- orthorhombic V<sub>2</sub>MoO<sub>8</sub> (Cmm2): r²SCAN+rVV10 ∂E<sub>g</sub>/∂p -57.9 meV/GPa, calculated hydrostatic deformation potential of the gap (dE_g/dlnV) 4.31 eV, calculated volume deformation potential of the minimum direct band gap 2.57 eV, bulk modulus 74.5 GPa
- monoclinic Cu<sub>2</sub>NiF<sub>6</sub> (C2/m): r²SCAN+U ∂E<sub>g</sub>/∂p -28.9 meV/GPa, calculated hydrostatic deformation potential of the gap (dE_g/dlnV) 2.61 eV, calculated volume deformation potential of the minimum direct band gap 2.73 eV, fractional change in magnetic moment per fractional change in volume 0.10, bulk modulus 90.3 GPa
- orthorhombic TlCuHfSe<sub>3</sub> (Cmcm): r2SCAN ∂E<sub>g</sub>/∂p 1.5 meV/GPa, calculated hydrostatic deformation potential of the gap (dE_g/dlnV) -0.06 eV, calculated volume deformation potential of the minimum direct band gap -0.02 eV, bulk modulus 39.0 GPa
- tetragonal ordered Sr<sub>0.75</sub>Ca<sub>0.25</sub>Se (P4/mmm): r²SCAN+rVV10 ∂E<sub>g</sub>/∂p -46.1 meV/GPa, calculated hydrostatic deformation potential of the gap (dE_g/dlnV) 2.22 eV, calculated volume deformation potential of the minimum direct band gap 2.22 eV, bulk modulus 48.1 GPa
- La2MgZnS5 (Cmc21): r2SCAN ∂E<sub>g</sub>/∂p -22.0 meV/GPa, calculated hydrostatic deformation potential of the gap (dE_g/dlnV) 1.67 eV, calculated volume deformation potential of the minimum direct band gap 0.94 eV, bulk modulus 76.0 GPa
- monoclinic Mn<sub>2</sub>SiF<sub>8</sub> (C2/m): r²SCAN+U ∂E<sub>g</sub>/∂p 30.5 meV/GPa, calculated hydrostatic deformation potential of the gap (dE_g/dlnV) -2.77 eV, calculated volume deformation potential of the minimum direct band gap -2.75 eV, fractional change in magnetic moment per fractional change in volume 0.03, bulk modulus 90.8 GPa
- monoclinic Cs<sub>2</sub>Hg<sub>3</sub>I<sub>8</sub> (Cm): r²SCAN+rVV10 ∂E<sub>g</sub>/∂p -66.4 meV/GPa, calculated hydrostatic deformation potential of the gap (dE_g/dlnV) 0.66 eV, calculated volume deformation potential of the minimum direct band gap 0.66 eV, bulk modulus 9.9 GPa
- alpha-lithium nitridovanadate: r2SCAN ∂E<sub>g</sub>/∂p 24.1 meV/GPa, calculated hydrostatic deformation potential of the gap (dE_g/dlnV) -2.01 eV, calculated volume deformation potential of the minimum direct band gap -2.01 eV, bulk modulus 83.4 GPa
- trigonal Li<sub>2</sub>CeBr<sub>6</sub> (P-31m): r²SCAN+rVV10 ∂E<sub>g</sub>/∂p -1.3 meV/GPa, calculated hydrostatic deformation potential of the gap (dE_g/dlnV) 0.02 eV, calculated volume deformation potential of the minimum direct band gap -0.01 eV, bulk modulus 15.4 GPa
- YInO3 (P63cm): r2SCAN ∂E<sub>g</sub>/∂p 23.4 meV/GPa, calculated hydrostatic deformation potential of the gap (dE_g/dlnV) -3.71 eV, calculated volume deformation potential of the minimum direct band gap -4.01 eV, bulk modulus 158 GPa
- AgBi5Se8 (F-43m): r²SCAN+rVV10 ∂E<sub>g</sub>/∂p -8.3 meV/GPa, calculated hydrostatic deformation potential of the gap (dE_g/dlnV) 0.43 eV, calculated volume deformation potential of the minimum direct band gap 0.12 eV, bulk modulus 51.5 GPa
- RhSbTe (P213): r2SCAN ∂E<sub>g</sub>/∂p 5.2 meV/GPa, calculated hydrostatic deformation potential of the gap (dE_g/dlnV) -0.59 eV, calculated volume deformation potential of the minimum direct band gap -0.56 eV, bulk modulus 113 GPa
- monoclinic NaMnFe<sub>2</sub>(PO<sub>4</sub>)<sub>3</sub> (C2/c): r²SCAN+U ∂E<sub>g</sub>/∂p -22.5 meV/GPa, calculated hydrostatic deformation potential of the gap (dE_g/dlnV) 2.30 eV, calculated volume deformation potential of the minimum direct band gap 2.30 eV, fractional change in magnetic moment per fractional change in volume 0.06, bulk modulus 102 GPa
- MgCoMnF6 (P-31c): r²SCAN+U ∂E<sub>g</sub>/∂p -46.8 meV/GPa, calculated hydrostatic deformation potential of the gap (dE_g/dlnV) 4.36 eV, calculated volume deformation potential of the minimum direct band gap 4.34 eV, fractional change in magnetic moment per fractional change in volume 0.05, bulk modulus 93.1 GPa
- monoclinic C<sub>12</sub>H<sub>13</sub>BrO<sub>2</sub> (C2): r²SCAN+rVV10 ∂E<sub>g</sub>/∂p -89.8 meV/GPa, calculated hydrostatic deformation potential of the gap (dE_g/dlnV) 1.10 eV, calculated volume deformation potential of the minimum direct band gap 1.08 eV, bulk modulus 12.3 GPa
- orthorhombic lithium manganese(II) phosphate (LiMnPO<sub>4</sub>) (Cmcm): r²SCAN+U ∂E<sub>g</sub>/∂p 16.1 meV/GPa, calculated hydrostatic deformation potential of the gap (dE_g/dlnV) -1.82 eV, calculated volume deformation potential of the minimum direct band gap -0.64 eV, fractional change in magnetic moment per fractional change in volume 0.07, bulk modulus 114 GPa
- tetragonal Li<sub>5</sub>Pt<sub>2</sub>H<sub>9</sub> (I4/mcm): r2SCAN ∂E<sub>g</sub>/∂p -63.2 meV/GPa, calculated hydrostatic deformation potential of the gap (dE_g/dlnV) 2.48 eV, calculated volume deformation potential of the minimum direct band gap 1.13 eV, bulk modulus 39.3 GPa
- Cr2XeF10 (P-1): r²SCAN+U+rVV10 ∂E<sub>g</sub>/∂p -5.2 meV/GPa, calculated hydrostatic deformation potential of the gap (dE_g/dlnV) 0.11 eV, calculated volume deformation potential of the minimum direct band gap 0.34 eV, fractional change in magnetic moment per fractional change in volume 0.02, bulk modulus 21.1 GPa
- orthorhombic YWN<sub>3</sub> (Cmcm): r2SCAN ∂E<sub>g</sub>/∂p -8.1 meV/GPa, calculated hydrostatic deformation potential of the gap (dE_g/dlnV) 1.23 eV, calculated volume deformation potential of the minimum direct band gap 2.46 eV, bulk modulus 152 GPa
- low-temperature monoclinic barium bismuth oxide (P2<sub>1</sub>/c): r2SCAN ∂E<sub>g</sub>/∂p 0.9 meV/GPa, calculated hydrostatic deformation potential of the gap (dE_g/dlnV) -0.10 eV, calculated volume deformation potential of the minimum direct band gap -1.18 eV, bulk modulus 118 GPa [experiment: BaBiO3 (C2/m): bulk modulus 157 GPa (high-pressure X-ray diffraction)]
- AgCN4H4 (P-1): r²SCAN+rVV10 ∂E<sub>g</sub>/∂p 21.1 meV/GPa, calculated hydrostatic deformation potential of the gap (dE_g/dlnV) -0.65 eV, calculated volume deformation potential of the minimum direct band gap 1.60 eV, bulk modulus 31.1 GPa
- monoclinic C<sub>6</sub>H<sub>4</sub>N<sub>2</sub>O<sub>4</sub> (P2<sub>1</sub>/c): r²SCAN+rVV10 ∂E<sub>g</sub>/∂p -171 meV/GPa, calculated hydrostatic deformation potential of the gap (dE_g/dlnV) 2.65 eV, calculated volume deformation potential of the minimum direct band gap 2.54 eV, bulk modulus 15.4 GPa
- orthorhombic Sc<sub>2</sub>TeSe<sub>2</sub> (Immm): r²SCAN+rVV10 ∂E<sub>g</sub>/∂p -98.9 meV/GPa, calculated hydrostatic deformation potential of the gap (dE_g/dlnV) 4.56 eV, calculated volume deformation potential of the minimum direct band gap 1.51 eV, bulk modulus 46.1 GPa
- orthorhombic CuScSn<sub>2</sub>S<sub>5</sub> (Cmc2<sub>1</sub>): r2SCAN ∂E<sub>g</sub>/∂p -15.6 meV/GPa, calculated hydrostatic deformation potential of the gap (dE_g/dlnV) 0.79 eV, calculated volume deformation potential of the minimum direct band gap -1.11 eV, bulk modulus 50.6 GPa
- triclinic C<sub>12</sub>H<sub>16</sub>N<sub>2</sub>O<sub>12</sub> (P-1): r²SCAN+rVV10 ∂E<sub>g</sub>/∂p -84.8 meV/GPa, calculated hydrostatic deformation potential of the gap (dE_g/dlnV) 1.51 eV, bulk modulus 17.8 GPa
- cubic ordered Ga<sub>0.25</sub>Al<sub>0.75</sub>P (P-43m): r2SCAN ∂E<sub>g</sub>/∂p -15.6 meV/GPa, calculated hydrostatic deformation potential of the gap (dE_g/dlnV) 1.40 eV, calculated volume deformation potential of the minimum direct band gap 1.76 eV, bulk modulus 89.7 GPa
- monoclinic Mn<sub>2</sub>Hf<sub>3</sub>S<sub>8</sub> (C2/m): r2SCAN ∂E<sub>g</sub>/∂p -49.4 meV/GPa, calculated hydrostatic deformation potential of the gap (dE_g/dlnV) 2.79 eV, calculated volume deformation potential of the minimum direct band gap 2.63 eV, fractional change in magnetic moment per fractional change in volume 0.13, bulk modulus 56.4 GPa
- orthorhombic LiZnP<sub>3</sub>O<sub>9</sub> (P2<sub>1</sub>2<sub>1</sub>2<sub>1</sub>): r2SCAN ∂E<sub>g</sub>/∂p 50.2 meV/GPa, calculated hydrostatic deformation potential of the gap (dE_g/dlnV) -4.31 eV, calculated volume deformation potential of the minimum direct band gap -4.38 eV, bulk modulus 85.9 GPa
- orthorhombic CH<sub>3</sub>N<sub>2</sub>ORb (Pbca): r²SCAN+rVV10 ∂E<sub>g</sub>/∂p 152 meV/GPa, calculated hydrostatic deformation potential of the gap (dE_g/dlnV) -3.89 eV, calculated volume deformation potential of the minimum direct band gap -3.82 eV, bulk modulus 25.6 GPa
- orthorhombic ZrSn<sub>2</sub>Se<sub>4</sub> (Pbam): r²SCAN+rVV10 ∂E<sub>g</sub>/∂p -160 meV/GPa, calculated hydrostatic deformation potential of the gap (dE_g/dlnV) 2.96 eV, calculated volume deformation potential of the minimum direct band gap 2.59 eV, bulk modulus 18.4 GPa
- monoclinic Ba<sub>2</sub>NdMoO<sub>6</sub> (C2/m): r²SCAN+U (remark: 4f levels left out; 4f moments left out) ∂E<sub>g</sub>/∂p -5.6 meV/GPa, calculated hydrostatic deformation potential of the gap (dE_g/dlnV) 0.74 eV, calculated volume deformation potential of the minimum direct band gap -0.45 eV, fractional change in magnetic moment per fractional change in volume 0.38, bulk modulus 133 GPa
- Mg3Fe2O7 (Cmc21): r²SCAN+U ∂E<sub>g</sub>/∂p -9.5 meV/GPa, calculated hydrostatic deformation potential of the gap (dE_g/dlnV) 1.53 eV, calculated volume deformation potential of the minimum direct band gap 1.46 eV, fractional change in magnetic moment per fractional change in volume 0.25, bulk modulus 160 GPa